DFT results

When tetragonal Cd1 Ge1 O2 [P4/nmm, tetragonal] is calculated with r²SCAN+rVV10, the conventional cell volume is 114.3 Å³ and the number of atoms in the cell is 8.

We ran PBEsol on Hf2Zr3AlN6 [C2] and found that its conventional cell volume is 268.2 Å³ and its number of formula units Z is 2.

When rhombohedral K1 O8 S2 Y1 [R-3, rhombohedral] is calculated with HSE06, the conventional cell volume (hexagonal axes, 36 atoms) is 560.5 Å³.

We ran r2SCAN on monoclinic C4 Hf3 O2 S2 Zr5 [Pm, monoclinic] and found that its conventional cell volume is 222.0 Å³, its number of formula units Z is 1 and its volume per atom is 13.88 Å³.

We ran PBE on monoclinic Al1 Ga1 Sb2 [Cm, monoclinic] and found that its conventional cell volume is 240.4 Å³ and its number of formula units Z is 2.

When LaSc2InN4 [I4/mmm] is calculated with r2SCAN, the conventional cell volume (16 atoms) is 220.4 Å³ and the volume per atom is 13.78 Å³.

We ran r2SCAN on orthorhombic N3 Na1 Zr2 [Immm, orthorhombic] and found that its conventional cell volume (Z = 2) is 147.6 Å³.

When Tb7MnBr12 [R-3] is calculated with r2SCAN, the conventional cell volume (hexagonal axes, 60 atoms) is 1922 Å³.